DFT results

Na3TaSe3Te (Cmc21) / PBEsol / orientationally averaged effective hole mass (harmonic average): 0.598 m₀
PbHgZn2S4 (R3m) / r²SCAN+rVV10 / orientationally averaged effective hole mass (harmonic average): 0.568 m₀